Calculated properties

When N on O's site in KZn2(BO3)Cl2 (space group R32) is calculated with r²SCAN with HSE06 band edges, the charge-state transition level (0/-) referenced to the VBM is 3.11 eV and the charge-state transition level (0/-) under the CBM is 2.48 eV. We ran DD-RSH-CAM on P on In's site in InAlP2 (space group P-4m2) and found that its charge-state transition level (2+/+) referenced to the VBM is 1.14 eV, its charge-state transition level (2+/+) under the CBM is 1.25 eV, its charge-state transition level (+/0) referenced to the VBM is 1.42 eV, its charge-state transition level (+/0) under the CBM is 0.96 eV, its charge-state transition level (0/-) referenced to the VBM is 1.89 eV and its charge-state transition level (0/-) under the CBM is 0.49 eV. We ran DD-RSH-CAM on K on Sc's site in KScO2 (space group R-3m) (remark: further charges may be stable) and found that its charge-state transition level (-/2-) referenced to the VBM is 2.66 eV and its charge-state transition level (-/2-) under the CBM is 4.48 eV. When Ir on Al's site in amorphous Al2O3 (mean over sites) is calculated with DFT-HSE06 (remark: this method failed its lab check; a learned potential made the glass), the charge-state transition level (-/2-) referenced to the VBM is 4.22 eV, the charge-state transition level (-/2-) under the CBM is 1.24 eV, the charge-state transition level (0/2-) referenced to the VBM is 3.94 eV and the charge-state transition level (0/2-) under the CBM is 1.52 eV.